Within hybrid DFT (HSE06), CuZn₂AlSe₄ in I-42m is found to have a computed least direct gap of 2.30 eV.

Within hybrid DFT (HSE06), NdAlH6 in R-3m is found to have an electronic permittivity of 5.80, a refractive index of 2.41, a birefringence of 0.027, a reflectance below the gap of 0.171 and an electronic polarisability of 10.8 Å³ per formula unit.

Within DFT (r2SCAN), the (10-13) surface of VRu3Ge2 in P-3m1 is found to have a surface energy of 1.46 J/m².

CaB₂HfO₆ in R-3c (-2.4% (0001) biaxial strain) was studied in DFT (r2SCAN), where its lowest optical phonon at the zone centre (negative if imaginary) equals 48.06 cm⁻¹, its mean electronic relative permittivity equals 3.181, its long-wavelength refractive index (mean over directions) equals 1.784 and its birefringence (extraordinary less ordinary index) equals -0.092.

NbRuSi in Pnma was studied in DFT (r2SCAN), where its interband ε2 (3 eV) equals 20 and its interband ε2 (5 eV) equals 9.9.

Within DFT (r2SCAN), RbK2AcF6 in C2/m is found to have a distance to the next valence band of 0.11 eV.

Within r2SCAN + spin-orbit coupling, VPd6Cu in P4/mmm is found to have a magnetic anisotropy constant of 0.065 MJ/m³.

Within r2SCAN0, 3C-SiC is found to have a static permittivity of 9.3. In the lab, SiC (F-43m) shows a static permittivity of 9.7 (3C, 300 K).

Within r2SCAN+rVV10, amorphous Sn₀.₂₉In₀.₂₈Al₀.₂₅Ga₀.₁₈O₁.₆₅ (remark: a learned potential made the glass; this method failed its lab check; its conductivities tend to be low) is found to have a Allen-Feldman thermal conductivity at 300 K of 0.791 W/(m K) and a thermal diffusivity at 300 K of 0.322 mm²/s.

Within r2SCAN+U, Sr₃Co₂RuO₉ in P1 is found to have an elastic constant (C11) of 256 GPa, an elastic constant (C12) of 109 GPa, an elastic constant (C13) of 99.3 GPa, an elastic constant (C22) of 244 GPa, an elastic constant (C23) of 91.0 GPa and an elastic constant (C33) of 262 GPa.

Sr₂Co₂O₅ in C2 was studied in r2SCAN+U, where its hole mass (at 17° from the normal to the ab plane) equals 2.4 m_e, its hole mass (along b) equals 3.2 m_e and its hole mass (at 17° from a) equals 4.8 m_e.

Within PBEsol, with HSE06's band energies, RbRhTe₂ in P6₃/mmc is found to have an electron mobility along c, where the crystal is tetragonal, trigonal or hexagonal of 200 cm²/(V s).

Within r2SCAN+rVV10 shifted to the HSE06 gap, PdS₂Cl₆ in P-1 is found to have a refractive index at long wavelengths of 2.12, an electronic permittivity of 4.50, a refractive index at 589 nm of 2.24, a birefringence at long wavelengths of 0.329, a birefringence at 589 nm of 0.380 and a Abbe number of 11.

CuAu-ordered In₀.₅Al₀.₅As in P-4m2 was studied in HSE06 + spin-orbit coupling, where its undoped conductivity over relaxation time (900 K) equals 0.00048 ×10¹⁸ per Ω m s.

Within r2SCAN+U+rVV10, MnSe2I12 in C2/m is found to have a sizes of spin moments (with spin-orbit coupling, Mn) of 4.47 μB and a net spin moment (with spin-orbit coupling) of 4.23 μB per formula unit.

MgZr2C in P63/mmc was studied in DFT (r2SCAN), where its energy of formation equals -0.57 eV per atom.

The V_Ga× defect in HfZnGa₂ in P4/mmm (32-atom supercell) was studied in DFT (r2SCAN), where its mean outward shift of the defect site's first shell of neighbours equals -0.052 Å and its largest shift of a host atom equals 0.131 Å.

Within r2SCAN+rVV10, the TiN(001)–Sr-terminated SrHfO₃(101) interface is found to have a spacing of 2.31 Å.

MnCoGa₂ in P4/mmm was studied in DFT (r2SCAN), where its states at the Fermi level per eV per atom of its element (Mn 3d) equals 0.50, its states at the Fermi level per eV per atom of its element (Co 3d) equals 0.61, its states at the Fermi level per eV per atom of its element (Ga 4s) equals 0.017 and its states at the Fermi level per eV per atom of its element (Ga 4p) equals 0.17.

Sr₂GaTaO₆ in I4/m (at a temperature of 300 K) was studied in DFT (r2SCAN), where its median speed (heat carriers) equals 2.9 km/s.

The Zrᵢ× defect in ScZr₄N in P-1 (36-atom supercell) was studied in r2SCAN+SOC, where its density of states within about 0.4 eV of the Fermi level equals 0.840 states/eV per atom.

Within DFT (r2SCAN), ScHfZn₂ in P4/mmm is found to have a net moment of 0.00 μB per atom.

BaTi₄N₆ in Cmcm was studied in DFT (r2SCAN), where its electron mass (along a) equals 0.64 m_e, its electron mass (along b) equals 2.2 m_e and its electron mass (along c) equals 2.7 m_e.

LuOAt in P4/nmm was studied in r2SCAN+rVV10, where its nearest neighbours (Lu–O) equals 2.20 Å and its nearest neighbours (Lu–At) equals 3.39 Å.